First-principles data

SiC₂N₄ (Pn3̄m); r2SCAN meta-GGA; median energy of the optical transitions: 6.721 eV
MgSiAsP (I2₁2₁2₁), C_{P} center; r2SCAN with HSE06 band edges; transition level above valence band (0/-1): 0.14 eV; transition level below conduction band (0/-1): 1.75 eV
Mg2Rh2In (Immm); r2SCAN meta-GGA; unscreened plasma energy of free electrons: 4.49 eV; least unscreened plasma energy over polarisations: 3.82 eV; lowest plasmon: 13.87 eV; plasmonic quality −ε1/ε2 at 633 nm: 0.22; sunlight absorbed by an opaque piece: 42 %; daylight through a 10 nm film: 30 %
Li₃Te₂ (P3̄m1); GGA-PBEsol; formation energy: -0.8 eV per atom
Al₂Cr₃Ge₄ (C2), (201) surface; r2SCAN meta-GGA; surface energy: 1.0 J/m²
Mg2Al2Se5 (P-3m1), at 3 GPa; r2SCAN+D3(BJ); hole mass (harmonic mean over directions): 0.672 m_e
Sn₂HfSe₆ (C2/m); MACE-MPA-0 (machine-learned potential) (remark: doubtful: it includes the strain energy of another functional's geometry); formation energy: -0.6 eV per atom
WAlO₄ (C2/m), (201̄) surface; r2SCAN meta-GGA; surface energy: 1.0 J/m²
InAuSe₂ (P4̄2₁m); r2SCAN with spin–orbit coupling; valence spin splitting: 34 meV; valence spin splitting coefficient α: 0.37 eV Å; conduction spin splitting: 1 meV
Ni₅O₈ (C2/m), (110) surface, top layer O, then O and Ni; r2SCAN+U; outer atoms move out from slab middle (O): 0.15 Å
PtZnCuO₄ (Imma); r2SCAN+U; nearest neighbours (Cu–O): 1.98 Å; nearest neighbours (Zn–O): 1.98 Å; nearest neighbours (Pt–O): 2.02 Å
NaP15 (P-1), Ge on P's site, site 2i at 0.34 0.69 0.93, in the growth that favours it most; r2SCAN+rVV10 with HSE06 band edges; formation energy with Fermi level at valence band top (charge -1): 1.75 eV
Mg4PdZn2 (R-3m); r2SCAN meta-GGA; absorption of a small sphere in water (400 to 700 nm): 16 μm²/μm³; absorption of a small sphere in water (700 to 1350 nm): 4.1 μm²/μm³
Sr2Au3Ga2 (Cmcm); r2SCAN meta-GGA; plasma frequency: 3.60 eV; rms Fermi velocity: 5.57 ×10⁵ m/s; resistivity times mean free path: 23.7 ×10⁻¹⁶ Ω m²; lowest plasma frequency: 3.21 eV; highest plasma frequency: 4.09 eV; resistivity times mean free path along best axis: 18.6 ×10⁻¹⁶ Ω m²
gold(II) sulfate (AuSO₄) (Pbca); r2SCAN+rVV10 and r2SCAN; electron Frohlich coupling: 4.56; mean longitudinal polar phonon: 60 meV
VCrSrO₅ (C2/c), at 300 K; r2SCAN+U; lattice thermal conductivity within one 100 nm grain (a): 3.3 W/(m K); lattice thermal conductivity within one 100 nm grain (b): 3.1 W/(m K); lattice thermal conductivity within one 100 nm grain (c): 3.4 W/(m K)
AgGaS₂O₈ (C2/m); r2SCAN meta-GGA; energy above hull: 0.0 meV/atom; cohesive energy: 4.29 eV/atom; density: 4.15 g/cm³
Cs2Te4O9 (I-42d); r2SCAN meta-GGA; nearest neighbours (Te–O): 1.84 Å; nearest neighbours (Cs–O): 3.14 Å
TlNiInCl6 (P312); r2SCAN+U+rVV10; hole mass (in the ab plane): 1.6 m_e; hole mass (along c): 0.69 m_e
BaCuSi2O6 (I41/acd), at 600 K; r2SCAN meta-GGA; frequency below which heat is carried (50%): 138 cm-1; frequency below which heat is carried (90%): 443 cm-1
amorphous Si₀.₃₈Zr₀.₃₆La₀.₂₆O₁.₈₇; r2SCAN+rVV10 (remark: a learned potential made the glass); density: 4.64 g/cm³
amorphous La–Si–O (18.2 at.% La, 18.2 at.% Si and 63.6 at.% O), V_{O} center, mean over sites; HSE06 hybrid DFT (remark: this method missed its lab check; a learned potential made the glass); vertical level above valence band (charge -1 to 0): 3.78 eV; vertical level below conduction band (charge -1 to 0): 2.06 eV; vertical level above valence band (charge -2 to -1): 3.40 eV; vertical level below conduction band (charge -2 to -1): 2.44 eV
Ni₃Sc₂P₄ (P4̄m2); r2SCAN meta-GGA; field gradient Vzz (Sc): -0.50 ×10²¹ V/m²; field gradient's asymmetry (Sc): 0.88; quadrupole coupling size (Sc): 2.64 MHz; highest NQR line (Sc): 0.518 MHz
Ni₄Zr₂HfSi₄ (Immm); r2SCAN meta-GGA; absorption of a small sphere in water (400 to 700 nm): 13 μm²/μm³; absorption of a small sphere in water (700 to 1350 nm): 4.4 μm²/μm³
K₃GeSe₃ (C2/m); r2SCAN+rVV10; mean on site force constant (K): 29 N/m; mean on site force constant (Ge): 216 N/m; mean on site force constant (Se): 87 N/m
HfPb₄Ba₂O₈ (I4/mmm); r2SCAN meta-GGA; formation energy: -2.1 eV per atom
In₂MnNaCl₅ (Cmc2₁); r2SCAN+U+rVV10; energy above hull: 48 meV/atom; density: 3.44 g/cm³
Ni₃PtFe₃Mn (Cm), +3.6% shear strain between [010] and [001]; N12 (remark: not the ground state); density of states within about 0.2 eV of the Fermi level: 1.301 states/eV per atom; spin polarisation near the Fermi level: -5.10 %; largest spin moment on one atom: 2.531 μB
GaIrRhY₂ (Imm2); r2SCAN meta-GGA; electrons per atom (filled shells, Ga 4s): 1.2; band centre from the Fermi level (filled shells, Ga 4s): -7.18 eV; electrons per atom (filled shells, Ga 4p): 2.2; band centre from the Fermi level (filled shells, Ga 4p): -3.23 eV
La2TeI2 (R-3m); r2SCAN+rVV10; elastic constant (C11): 38.3 GPa; elastic constant (C12): 16.9 GPa; elastic constant (C13): 15.8 GPa; elastic constant (C33): 29.5 GPa; elastic constant (C44): 9.7 GPa; elastic constant (C14): -5.2 GPa
Be₂CuP₂N₅ (C2); r2SCAN meta-GGA; shear modulus: 147 GPa; Young's modulus: 359 GPa
NbMg₂LaN₄ (Pmn2₁), V_{N} center, site 4b at 0.22 0.66 0.61; DD-RSH-CAM (remark: further charges may be stable); transition level above valence band (0/-1): 3.62 eV; transition level below conduction band (0/-1): 0.34 eV; transition level above valence band (-1/-2): 3.93 eV; transition level below conduction band (-1/-2): 0.02 eV